DFT results

1. cubic perovskite BaNbO3 in Pm-3m: SCAN cell volume (Z = 1) 70.53 Å³
2. SrCaO2 in P-4m2: MS-B86bl cell volume (4 atoms) 81.92 Å³, volume per atom 20.48 Å³
3. NbWMoFe in Imm2: HSE06 cell volume (8 atoms) 123.7 Å³
4. In2Au in Fm-3m: PBEsol cell volume (Z = 4) 279.8 Å³, volume per atom 23.31 Å³
5. θ-Fe4Al13 in C2/m: PBEsol cell volume 1432 Å³, number of formula units Z 6
6. Al2Ta7TiC6 in P3m1: PET-OMAD-S (machine-learned potential) cell volume (Z = 1) 200.2 Å³, volume per atom 12.51 Å³
7. CaRu2O6 in P-31m: r2SCAN+rVV10 cell volume 112.1 Å³, number of atoms in the cell 9
8. Mg3K2S4 in P2/c: r2SCAN cell volume (Z = 2) 454.7 Å³
9. Cd4Y in I4/m: r2SCAN+rVV10 cell volume 225.6 Å³, number of formula units Z 2
10. RhKS2 in R-3m: PBE cell volume (hexagonal axes) 243.7 Å³, number of atoms in the cell 12
11. MoTiN2 in P3m1: PET-OMat-S (machine-learned potential) cell volume 159.2 Å³, number of atoms in the cell 16
12. ZnMg3Si2O8 in P-3m1: r2SCAN cell volume 145.8 Å³, number of formula units Z 1